First-principles data

Calculations on Ti6CoCu (I4/mmm, #139) with EAM (force field) yield a unit-cell volume of 257.9 Å³ and a number of atoms in the cell of 16.
With r2SCAN meta-GGA, we obtain for La2Pd3Zn2 (C2/m, #12) a unit-cell volume of 288.0 Å³ and a number of formula units Z of 2.
With PET-MAD-S 1.6 (machine-learned potential), we obtain for NbAuAl (I4mm, #107) a unit cell volume (6 atoms) of 99.90 Å³.
With PET-OMat-S (machine-learned potential), we obtain for Ca2Co3Au (R-3m, #166) a unit cell volume (hexagonal axes) of 306.3 Å³, a number of formula units Z of 3 and a volume per atom of 17.02 Å³.
With r2SCAN meta-GGA, we obtain for ThHfN2 (R-3m, #166) a cell volume V (hexagonal axes, Z = 3) of 168.7 Å³.
Calculations on Ge5C (I-4m2, #119) with GGA-PBEsol yield a volume of the conventional unit cell (Z = 2) of 227.0 Å³.
Calculations on HgZn3Te4 (Pm) with r2SCAN+rVV10 yield a unit cell volume (8 atoms) of 237.2 Å³ and a volume per atom of 29.65 Å³.
With r2SCAN+rVV10, we obtain for Zr6CuSn2 (P-62m) a cell volume V of 194.5 Å³ and a number of formula units Z of 1.